monoclinic HfO2 (P21/c), La on Hf's site next to Sc on Hf's site | PBE0 (remark: the host may rearrange around La_Hf–Sc_Hf(0)) | pair binding energy (isolated defects minus complex) for La_Hf[0] + Sc_Hf[0] ⇌ (La_Hf–Sc_Hf)[0]: 1.27 eV
Si-I, P–Sb defect pair (PSi–SbSi) | hybrid DFT (HSE06) | pair binding energy (isolated defects minus complex) for E_F at the VBM: -0.58 eV | pair binding energy (isolated defects minus complex) for E_F at midgap: -0.58 eV | pair binding energy (isolated defects minus complex) for E_F at the CBM: 0.21 eV | pair binding energy (isolated defects minus complex) for neutral defects: 0.21 eV
wurtzite GaN, Cd–Cd defect pair (CdGa–CdGa) | hybrid DFT (HSE06) | pair binding energy (isolated defects minus complex) for E_F at the VBM: 0.26 eV | pair binding energy (isolated defects minus complex) for E_F at midgap: -0.56 eV | pair binding energy (isolated defects minus complex) for E_F at the CBM: -0.56 eV | pair binding energy (isolated defects minus complex) for neutral defects: 0.21 eV
m-ZrO2, C–Nb defect pair (CO–NbZr) | PBE0 (remark: C_O–Nb_Zr(+7) may not be converged; C_O(+6) may not be converged) | pair binding energy (isolated defects minus complex) for C_O[+6] + Nb_Zr[+1] ⇌ (C_O–Nb_Zr)[+7]: -0.80 eV